When C in Al9Ga27N36 is calculated with VASP (PBE), the level above the valence edge is 0.5539 eV, the log10 of the hole capture coefficient is -5.39 cm³/s, the DLTS peak temperature is 238 K and the radiative electron capture coefficient is 1.22 10⁻¹³ cm³/s.
When C-doped Al₈Ga₂₈N₃₆ is calculated with HSE06 with charge correction, and PBE+U band edges corrected to HSE06, the level above the valence edge is 1.110 eV.